Simulation summary

[DFT-r2SCAN] Lu2Ga2SiGe3O14 [C2/m] (remark: doubtful: the cell and its end members may not have kept one structure): energy of mixing from Lu4SiGe3O14 and Ga4SiGe3O14 in the R-3m structure = -4.713 meV/atom